Computed values

[learned potential, on a structure that it relaxed and DFT didn't] tetragonal LuCuOSe (P4/nmm, tetragonal), (001) facet: CO adsorption energy E_ads by machine-learned force field (MLFF-optimised geometry, not re-optimised with DFT) = -0.50 eV